Simulation summary

MACE-MPA-0 (machine-learned potential) run on orthorhombic Al₄As₂NP in No. 25, neutral As-on-Al antisite defect (As(Al)) (next to 1 N), 32-atom simulation cell, with respect to the elemental phases finished: formation energy = 2.12 eV
DFT (r2SCAN) run on orthorhombic Ba₃CF₇O₃Sc in No. 63, neutral vacancy on the Ba sublattice (V(Ba)), Wyckoff 4c, x = 0, y = 0.09, z = 0.25, barium-rich finished: formation energy = 11.39 eV
PET-MAD-S 1.6 (machine-learned potential) run on triclinic AlCl₅Y₄ in No. 2, neutral vacancy on the Y sublattice (V(Y)) (next to 2 Al and 4 Cl), 30-atom simulation cell, with respect to the elemental phases finished: formation energy = 1.22 eV
DFT (LDA) run on CaNiRuGe2 in I-4m2, neutral N interstitial, 25-atom cell, from the pure elements (remark: doubtful: it includes the strain energy of another functional's geometry) finished: formation energy = -0.14 eV
DFT-PBEsol run on CuSbSe in Pnma, neutral Cu vacancy, 24-atom cell, from the pure elements (remark: doubtful) finished: formation energy = 0.07 eV
rVV10 run on trigonal Pt₄Se₁₀Sn in No. 164, neutral vacancy on the Se sublattice (V(Se)) (site 4 of 5), 45-atom simulation cell, with respect to the elemental phases finished: formation energy = 1.79 eV
DFT (r2SCAN) run on hexagonal In₃PtSn₂Y₃ in No. 189, neutral vacancy on the In sublattice (V(In)), indium chemical potential at its upper limit finished: formation energy = 0.56 eV
DFT (r2SCAN) run on hexagonal Eu₅S₁₂Zr₃ in No. 189, neutral vacancy on the Zr sublattice (V(Zr)), zirconium chemical potential at its upper limit finished: formation energy = 7.65 eV